Simulation summary

Calculations on GaAl2N3 (Cm) with r²SCAN yield an e-ph coupling parameter for 0.1 doped holes per atom using the r²SCAN functional of 0.25, a logarithmic average phonon frequency ω_log at 0.1 holes per atom in r2SCAN of 35.6 meV, a r2SCAN superconducting transition temperature from anisotropic theory with 0.1 holes per atom of 0.0 K and a superconducting T_c at 0.1 holes/atom (r2SCAN) of 0.0 K.

Calculations on Ag2In2Te3Se (C2) with r²SCAN yield an e-ph coupling parameter for 0.1 doped holes per atom using the r²SCAN functional of 0.32, a logarithmic average phonon frequency ω_log at 0.1 holes per atom in r2SCAN of 5.9 meV, a r2SCAN superconducting transition temperature from anisotropic theory with 0.1 holes per atom of 0.0 K and a superconducting T_c at 0.1 holes/atom (r2SCAN) of 0.0 K.